Calculated properties

Within r2SCAN+rVV10, CaWMo2S4 in P-1 is found to have a magnetic moment of 0.00 μB per formula unit.